[r2SCAN+U] Cr₂SnTeO₈ [Cmmm, No. 65]: mean spins with what they induce (Cr) = 3 μB